First-principles data

## Ta3WMo8 (space group P1)
r2SCAN results
mean Bader basin volume V_Bader of Ta: 15.2 Å^3
mean Bader basin volume V_Bader of W: 17.9 Å^3
mean Bader basin volume V_Bader of Mo: 16.3 Å^3

## Mo5CoRh6 (space group Immm)
r2SCAN results
mean Bader basin volume V_Bader of Mo: 13.3 Å^3
mean Bader basin volume V_Bader of Co: 11.1 Å^3
mean Bader basin volume V_Bader of Rh: 15.4 Å^3

## CsMg(NH)(NH2) (space group Pnma)
r2SCAN results
mean Bader basin volume V_Bader of Cs: 35.0 Å^3
mean Bader basin volume V_Bader of Mg: 5.7 Å^3
mean Bader basin volume V_Bader of N: 21.2 Å^3
mean Bader basin volume V_Bader of H: 4.8 Å^3

## Ba2YGeS5 (space group #36)
r2SCAN+rVV10 results
mean Bader basin volume V_Bader of Ba: 26.2 Å^3
mean Bader basin volume V_Bader of Y: 15.0 Å^3
mean Bader basin volume V_Bader of Ge: 15.5 Å^3
mean Bader basin volume V_Bader of S: 30.9 Å^3

## Zr2NbGe6 (space group #21)
r2SCAN results
mean Bader basin volume V_Bader of Zr: 14.2 Å^3
mean Bader basin volume V_Bader of Nb: 15.6 Å^3
mean Bader basin volume V_Bader of Ge: 18.8 Å^3

## C5H6ClN3O3 (space group P21/c)
r2SCAN+rVV10 results
mean Bader basin volume V_Bader of C: 9.3 Å^3
mean Bader basin volume V_Bader of H: 3.8 Å^3
mean Bader basin volume V_Bader of O: 15.4 Å^3
mean Bader basin volume V_Bader of N: 11.7 Å^3
mean Bader basin volume V_Bader of Cl: 28.4 Å^3

## C11H12Cl2N6O (space group #2)
r2SCAN+rVV10 results
mean Bader basin volume V_Bader of C: 8.6 Å^3
mean Bader basin volume V_Bader of H: 4.6 Å^3
mean Bader basin volume V_Bader of O: 17.1 Å^3
mean Bader basin volume V_Bader of N: 15.2 Å^3
mean Bader basin volume V_Bader of Cl: 28.7 Å^3

## BaSr14Mg (space group #38)
r2SCAN results
mean Bader basin volume V_Bader of Ba: 48.2 Å^3
mean Bader basin volume V_Bader of Sr: 53.3 Å^3
mean Bader basin volume V_Bader of Mg: 78.4 Å^3

## Mg2PtAg (space group #123)
r2SCAN results
mean Bader basin volume V_Bader of Mg: 5.6 Å^3
mean Bader basin volume V_Bader of Pt: 28.8 Å^3
mean Bader basin volume V_Bader of Ag: 27.0 Å^3

## Ca3PI3 (space group #214)
r2SCAN+rVV10 results
mean Bader basin volume V_Bader of Ca: 14.5 Å^3
mean Bader basin volume V_Bader of P: 40.3 Å^3
mean Bader basin volume V_Bader of I: 48.8 Å^3

## Cs3Pb2F7 (space group #139)
r2SCAN results
mean Bader basin volume V_Bader of Cs: 37.8 Å^3
mean Bader basin volume V_Bader of Pb: 20.7 Å^3
mean Bader basin volume V_Bader of F: 18.1 Å^3

## Ni2AlSi (space group #4)
r2SCAN results
mean Bader basin volume V_Bader of Ni: 14.1 Å^3
mean Bader basin volume V_Bader of Al: 5.1 Å^3
mean Bader basin volume V_Bader of Si: 12.6 Å^3